First-principles data

| Compound | Symmetry | Case | Theory | Result |
|---|---|---|---|---|
| Cr3Rh | Pm-3n | - | r2SCAN | logarithmic volume derivative of the magnetic moment 2.15; B 117 GPa |
| PdTi2S4 | C2/m | - | r2SCAN | perceptual lightness L* 69; CIE a* 2; colour coordinate b* 11; C*_ab 11 |
| La4Pt3Ga | Pmm2 | - | r2SCAN | bandwidth of hyperbolic dispersion 0.00 eV; interband ε_2 averaged over 800–2500 nm 36 |
| SrNpO2(SeO3)2 | P-1 | - | r2SCAN | density of states effective mass for electrons 17 m0; effective conduction band density of states (300 K) 1.8e+21 cm^-3; separation between the lowest conduction band and the next one of the same spin 0.05 eV; density of states effective mass of holes 31 m0; effective density of states in the valence band at room temperature 4.3e+21 cm^-3; separation of the two highest valence bands in the VBM spin channel 0.44 eV |
| Hf2ZrTiN | P4/mmm | - | r2SCAN | ε_2^inter(0.5 eV) 55; ε_2^inter(0.75 eV) 55; ε_2^inter(1 eV) 34; ε_2^inter(1.25 eV) 31; ε_2^inter(1.5 eV) 24; ε_2^inter(2 eV) 15 |
| NaAtO3 | Pnma | - | r2SCAN | density of states effective mass for electrons 4.1 m0; effective conduction band density of states (300 K) 2.1e+20 cm^-3; energy offset of the second conduction band from the first 0.00 eV; hole effective mass 4.9 m0; density of states effective mass of holes 5.2 m0; effective density of states in the valence band at room temperature 2.9e+20 cm^-3 |
| Sr7Hf(BO3)6 | R-3 | Si(B) center | r²SCAN with HSE06 band edges | 300 K emission peak width (FWHM) for capture of a VBM hole by the -1 charge state 0.81 eV |
| Rh(001) in contact with ZnO(11−20) | - | - | r²SCAN+rVV10 | interfacial distance 1.95 Å |
| TiSn4O10 | P-1 | - | r2SCAN | electron effective mass m_e* at 25° to [01−1] 1.3 m0; electron effective mass m_e* at 31° to [110] 2.6 m0; electron effective mass m_e* at 26° to [1−10] 3.1 m0 |
| Ca4(CN2)N2 | Pnma | - | r²SCAN+rVV10 | computed VBM–CBM gap 2.07 eV |
| 1T-HfS2 | P-3m1 | Hf vacancy | r²SCAN+rVV10 with HSE06 band edges | ZPL energy for electron capture by the -1 charge state 0.97 eV; lattice reorganization energy λ (e⁻ capture, initial q = -1) 0.34 eV; ⟨ħω⟩ (e⁻ capture, initial q = -1) 26 meV; Huang–Rhys factor S (lower bound, electron capture, q = -1) 13.2; classical electron capture barrier for charge state -1 0.29 eV; PL peak position for radiative electron capture by the -1 charge state 0.63 eV |
| ZnTe | - | Ti(Zn) center | DD-RSH-CAM | donor level (+1/0) above E_v 0.86 eV; donor level (+1/0) below E_c 1.95 eV |